Calculated properties

Formula, Symmetry, Functional, Result
tetragonal Ba2CuHgO4, P4/mmm, DFT-r2SCAN, unit-cell volume 145.6 Å³; number of atoms in the cell 8
tetragonal Gd6Cu2ZnAg3, I4mm, SevenNet-l3i5 (machine-learned potential), unit-cell volume (Z = 2) 567.3 Å³
cubic Ca2Au6Ge, Fm-3m, DFT-r2SCAN, unit-cell volume (36 atoms) 759.2 Å³
Hf2V3W4, Immm, DFT-r2SCAN, unit-cell volume (18 atoms) 291.2 Å³
ReCl5, I4/m, r2SCAN+rVV10, unit-cell volume 291.2 Å³; number of atoms in the cell 12
ZnSiPAs, Cc, DFT-r2SCAN, unit-cell volume (Z = 4) 321.7 Å³
monoclinic NaCu3Hf2O6, C2/m, DFT-r2SCAN, unit-cell volume 324.7 Å³; number of formula units Z 2
trigonal K2Na7Sb3, P-3m1, HSEsol, unit-cell volume 327.1 Å³; number of formula units Z 1; volume per atom 27.26 Å³